First-principles data

- ZrTiSe2S2 (#10), 2 + 2 superlattice: r2SCAN+D3(BJ) avg. distance from Se to its 3 NNs 2.627 Å, avg. distance from S to its 3 NNs 2.488 Å